Computed values

mBEEF gives a neutral H interstitial in MgCdZn4S6 in P3m1 (36-atom cell) (remark: doubtful: the moment doesn't fit the electron count, so bands are partly filled on this k-mesh) a net spin magnetisation per cell of 0.875 μB and a highest spin moment of any atom of 0.193 μB.

r2SCAN gives the Ca_Ga defect in wolframite-type gallium orthotantalate (1 out of 4) a net spin magnetisation per cell of 1 μB and a highest spin moment of any atom of 0.172 μB.